ScNi2B2 (space group I4/mmm) | r2SCAN meta-GGA | total magnon bandwidth W_mag: 170 meV
CaYCo4Ge4 (space group P4/mmm) | r2SCAN meta-GGA (remark: The state that began with all its spins parallel has lost its moments, and lies 10 meV per spin above this order in r2SCAN, which is far less than parallel spins do in the model. So its spins don't follow the model, and none of these values can be relied on) | total magnon bandwidth W_mag: 286 meV
Ba2InTiS5 (space group Cmc21) | r2SCAN+rVV10 | total magnon bandwidth W_mag: 79 meV